DFT results

| compound | symmetry | case | method | remark | result |
|---|---|---|---|---|---|
| rhombohedral Sb4Te3 | R-3m, #166 | Sb-site Mn (Mn(Sb)) (site 4 of 4), x_Mn = 3.12% | rVV10 | doubtful: the moment doesn't fit the electron count, so bands are partly filled on this k-mesh | M_tot per cell 4.912 μ_B; maximum spin magnetic moment on a single atom 4.286 μ_B |
| mullite-type Bi2Fe4O9 | - | Bi-site Cd (Cd(Bi)), 1 in every 4 substituted | SOGGA | not the ground state; doubtful: the moment doesn't fit the electron count, so bands are partly filled on this k-mesh | M_tot per cell 26.79 μ_B; maximum spin magnetic moment on a single atom 3.660 μ_B |
| Sr2CuSi2O7 | P-421m | N substituting for O (site 1 of 3), 7.14% N | PBEsol+SOC | - | M_tot per cell 2.991 μ_B; maximum spin magnetic moment on a single atom 0.659 μ_B; largest orbital moment magnitude on any atom 0.153 μ_B |
| trigonal ordered In0.5Ga0.5As0.25Sb0.75 | P3m1, #156 | As-site Te (Te(As)), 1 in every 4 substituted | hybrid DFT (HSE06) | doubtful | M_tot per cell 0.000 μ_B; maximum spin magnetic moment on a single atom 0.000 μ_B |
| tetragonal InAl2NP2 | I-4m2, #119 | neutral N-site vacancy (V(N)), 30 atoms/cell | DFT (r2SCAN) | doubtful: the moment doesn't fit the electron count, so bands are partly filled on this k-mesh | M_tot per cell 0.701 μ_B; maximum spin magnetic moment on a single atom 0.025 μ_B |
| trigonal ordered In0.25Ga0.75P0.5As0.5 | P3m1, #156 | neutral P-site vacancy (V(P)) (next to 1 Ga and 3 In), 32 atoms/cell | B3PW91 | doubtful | M_tot per cell 0.500 μ_B; maximum spin magnetic moment on a single atom 0.064 μ_B |
| monoclinic CaV2O6 | C2/m, #12 | vanadium-site Te (Te(V)), x_Te = 16.7% | DFT (r2SCAN) | doubtful: the cell isn't fully relaxed | M_tot per cell 1 μ_B; maximum spin magnetic moment on a single atom 0.161 μ_B |
| Na2BiSbTe4 | P2/m | Ti substituting for Sb, 1 in 4 | DD-RSH-CAM | - | M_tot per cell 1 μ_B; maximum spin magnetic moment on a single atom 0.958 μ_B |
| orthorhombic MgGeN2 | Pna21, #33 | N-site Si (Si(N)) (site 2 of 2), 1 in every 16 substituted | DFT (r2SCAN) | - | M_tot per cell 1 μ_B; maximum spin magnetic moment on a single atom 0.280 μ_B |
| tavorite-type HFeSO5 | - | neutral O-site vacancy (V(O)) (site 2 of 3), 32 atoms/cell | LDA+U | not the ground state | M_tot per cell 20 μ_B; maximum spin magnetic moment on a single atom 4.402 μ_B |
| GaS | R-3m | Ta substituting for Ga, 1 in 14 | r2SCAN+D3(BJ)-ATM | - | M_tot per cell 2 μ_B; maximum spin magnetic moment on a single atom 0.978 μ_B |
| ferroelectric LiTaO3 | - | Ta-site Te (Te(Ta)), x_Te = 12.5% | r2SCAN+D3(BJ) | doubtful | M_tot per cell 0.407 μ_B; maximum spin magnetic moment on a single atom 0.070 μ_B |
| rhombohedral Si7CGe6 | R3, #146 | neutral interstitial F (F(i)), 28 atoms/cell | DFT (PBEsol) | doubtful | M_tot per cell 0.002 μ_B; maximum spin magnetic moment on a single atom 0.000 μ_B |
| Li2SiTeO6 | R3 | Ta substituting for Te, 1 in 7 | DFT (PBEsol) | - | M_tot per cell 1 μ_B; maximum spin magnetic moment on a single atom 0.114 μ_B |
| monoclinic W4SiSe7 | Cm, #8 | distant pair | rMS-RPBEl | doubtful: the moment doesn't fit the electron count, so bands are partly filled on this k-mesh | M_tot per cell 1.34 μ_B; maximum spin magnetic moment on a single atom 0.156 μ_B |
| SnGeO4 | Cmmm | Al substituting for Sn, 25% Al | hybrid DFT (HSE06) | doubtful | M_tot per cell 1 μ_B |